Simulation summary

Formula, Symmetry, Case, Theory, Result, expt.
Na3Ag3Sb2, R-3m, -, HSE06, computed minimum direct band gap 1.032 eV; orientationally averaged effective hole mass (harmonic average) 0.306 m₀, -
Cs₂PoI₆, "Fm3̄m, No. 225", "+4.5% equibiaxial strain in (110), other strain components zero", r²SCAN, computed minimum direct band gap 2.131 eV, -
Li2SrPbSb2, P-3m1, -, r²SCAN+D3(BJ), computed minimum direct band gap 1.073 eV, -
Ti2Si3C5, P3m1, on the lattice of W2Si3C5, HSE06, computed minimum direct band gap 1.081 eV, -
GeSi₂C₃, "Cm, No. 8", -1% (001) biaxial strain, HSE06, computed minimum direct band gap 2.776 eV, -
C₂H₅Cl, "P2₁/c, No. 14", -, TASK, computed minimum direct band gap 7.119 eV, -
full-Heusler Sr₂AuBi, -, constrained to the Sr₂AuSb lattice, PBEsol, computed minimum direct band gap 0.437 eV, -
Ba₃Ga₃Ge₂SbO₁₄, "P321, No. 150", -, HSE06, computed minimum direct band gap 5.135 eV, -
YAgS₂, "P2/m, No. 10", -, DD-RSH-CAM+SOC, computed minimum direct band gap 3.433 eV, -
Y6WO12, R-3, +1.2% uniaxial strain along [0001], HSE06, computed minimum direct band gap 4.787 eV; strain energy 1.273 meV per atom; stress along the uniaxial loading direction (positive for tension) 2.497 GPa, -
C18H12P4, P-1, -, rVV10, computed minimum direct band gap 0.806 eV, -
Cd₄Zn₃S₅Te₂, "R3m, No. 160", -, HISS, computed minimum direct band gap 0.850 eV, -
LaSb₂O₄Cl, "P4/mmm, No. 123", -, HSE12, computed minimum direct band gap 2.811 eV, -
Ge₂Si, "I4̄m2, No. 119", -, rMGGAC, computed minimum direct band gap 1.189 eV, -
RbHS, "R3m, No. 160", -, HSEsol, computed minimum direct band gap 4.061 eV, -
CBr₂OS, "P2₁/c, No. 14", constrained to the CCl₂OS lattice, vdW-DF2, computed minimum direct band gap 1.961 eV, -
4H-SiC, "P6₃mc, No. 186", -, BLYP, computed minimum direct band gap 3.659 eV, "SiC (3C, F-43m): smallest direct gap 5.8 eV (X5v-X1c critical point transition, assigned with band calculation, reflectivity)"
MgBi₂HfO₆, "R3, No. 146", "[112̄0], [0001] shear strain component = +3%", HSE06, computed minimum direct band gap 4.461 eV; strain energy 1.162 meV per atom; shear component of the stress tensor 0.869 GPa, -
MgLu₂SiO₆, "R3̄, No. 148", -, RS-DDH, computed minimum direct band gap 7.776 eV, -
NOClF₄, "I4cm, No. 108", under 2 GPa, rev-vdW-DF2, computed minimum direct band gap 1.996 eV, -
MgZnSi₂As₄, "Pc, No. 7", -, HSE06, computed minimum direct band gap 1.891 eV, -
Pb₂ZrTiO₆, "P4/mmm, No. 123", -, rSCAN, computed minimum direct band gap 1.974 eV, -
SnHf₂SiO₈, "Cmmm, No. 65", -, HSE06, computed minimum direct band gap 3.646 eV, -
Zn₂AlBiO₆, "R3, No. 146", -3% (112̄0) biaxial strain, HSE06, computed minimum direct band gap 2.585 eV, -